Task: estimate the PET-MAD-S 1.6+D3(BJ) (machine-learned potential) result for BaCuTeF (space group P4/nmm).
Answer: conventional cell volume (Z = 2) 179.1 Å³

Task: estimate the MACE-MPA-0 (machine-learned potential) result for PdAuSn8 (space group C222).
Answer: conventional cell volume (20 atoms) 507.9 Å³ and volume per atom 25.39 Å³